Formula, Theory, Conventional cell volume [Å³], Number of atoms in the cell, Volume per atom [Å³]
orthorhombic BaF2, PBEsol, 211.6, 12, 17.64